Within DFT-PBEsol, In3BNSb3 [No. 160] is found to have a unit cell volume (hexagonal axes) of 590.8 Å³ and a number of atoms in the cell of 24.

NaCu3Te2 (sodium copper telluride) [No. 166] was studied in r2SCAN+rVV10, where its unit cell volume (hexagonal axes) equals 363.6 Å³, its number of formula units Z equals 3 and its volume per atom equals 20.20 Å³.

Zr3Ga2N [P4132] was studied in DFT-r2SCAN, where its unit cell volume (24 atoms) equals 393.8 Å³.

Within r2SCAN+rVV10, RbAu2Br7 (rubidium gold bromide) [No. 2] is found to have a unit cell volume (Z = 2) of 662.4 Å³.

Within DFT-r2SCAN, intermetallic NbPd4 [No. 87] is found to have a unit cell volume (Z = 2) of 152.5 Å³ and a volume per atom of 15.25 Å³.

Within DFT-r2SCAN, Hf2Zr2C3O [R-3m] is found to have a unit cell volume (hexagonal axes, Z = 3) of 301.9 Å³.

Within PET-MAD-S 1.6 (machine-learned potential), intermetallic Pt2Ga3Sn [No. 160] is found to have a unit cell volume (hexagonal axes) of 336.6 Å³ and a number of atoms in the cell of 18.

In3B2NP4 [No. 160] was studied in DFT-HSE06, where its unit cell volume (hexagonal axes, Z = 3) equals 527.2 Å³.

Within r2SCAN+SOC, BaMg4Sn2Si (barium magnesium tin silicide) [No. 123] is found to have a unit cell volume (8 atoms) of 210.2 Å³.

Ta2Nb3P5 (tantalum niobium phosphide) [No. 166] was studied in DFT-r2SCAN, where its unit cell volume (hexagonal axes) equals 488.5 Å³ and its number of formula units Z equals 3.

NbS3-HP [P21/m] was studied in r2SCAN+D4, where its unit cell volume (Z = 6) equals 456.2 Å³.

CsRbSb2STe3 [P1] was studied in DFT-r2SCAN, where its unit cell volume equals 345.8 Å³, its number of formula units Z equals 1 and its volume per atom equals 43.22 Å³.

Within DFT-HSE06, CuMg4V2O10 (copper magnesium vanadium oxide) [No. 5] is found to have a unit cell volume of 724.9 Å³ and a number of formula units Z of 4.

Within EAM (force field), Cu (copper) [No. 139] is found to have a unit cell volume (2 atoms) of 23.62 Å³ and a volume per atom of 11.81 Å³.

Within DFT-PBEsol, Sb4Se3Te3 [No. 12] is found to have a unit cell volume of 577.9 Å³ and a number of atoms in the cell of 20.

Ga4Si3GeTe4 [Cm] was studied in rVV10, where its unit cell volume equals 670.6 Å³, its number of formula units Z equals 2 and its volume per atom equals 27.94 Å³.